DFT results

Nd2Cu3Zn3Ge3 in P-62m; r2SCAN; cell volume V (Z = 1) 196.6 Å³; volume per atom 17.87 Å³
PmP2O6Br in P4_32_12; r2SCAN+rVV10; cell volume V (40 atoms) 704.8 Å³
Mg2Sn2SiO8 in C2/m; rigid-ion Morse (force field); cell volume V (Z = 2) 302.2 Å³
CsCrTeO6 in P312; r2SCAN; cell volume V (9 atoms) 152.3 Å³; volume per atom 16.92 Å³
wurtzite magnesium telluride; PET-OMat-S (machine-learned potential); cell volume V 138.1 Å³; number of atoms in the cell 4; volume per atom 34.52 Å³
Ca3AsBrCl2 in P4/mmm; r2SCAN; cell volume V (7 atoms) 196.3 Å³
MnAl2Si in P4_2/mnm; r2SCAN; cell volume V (Z = 4) 241.8 Å³
TaCoSi in Pnma; LDA; cell volume V 152.4 Å³; number of atoms in the cell 12
rutile-type tantalum(IV) oxide; r2SCAN; cell volume V (Z = 2) 70.26 Å³
HfIn2SiTe in P4/nmm; r2SCAN+rVV10; cell volume V 230.4 Å³; number of formula units Z 2
FePtTe3 in Pc; r2SCAN; cell volume V 277.9 Å³; number of atoms in the cell 10
ZrWN in P4/nmm; SevenNet-l3i5 (machine-learned potential); cell volume V 86.84 Å³; number of formula units Z 2